Simulation summary

C12H13N3O4S [P-1] by r²SCAN+rVV10 -> electron mass (at 3° from b) 3.3 m_e, electron mass (at 7° from the normal to the bc plane) 15 m_e
Sc9C2Bi3 [P-3m1] by r2SCAN -> log moment slope with log volume 0.90, hydrostatic bulk modulus 83.6 GPa
InAl7N8 [Cm], N on In's site by DD-RSH-CAM -> zero phonon line (hole capture at charge 0) 2.98 eV, relaxation energy (hole capture at charge 0) 1.15 eV, mean phonon energy (hole capture at charge 0) 67 meV, lower bound on the Huang Rhys factor (hole capture at charge 0) 17.1, classical barrier to nonradiative capture (hole capture at charge 0) 0.73 eV, emission peak if radiative (hole capture at charge 0) 1.83 eV
CrGaF6 [R-3] by PBEsol+U -> largest spin moment on one atom 2.943 μB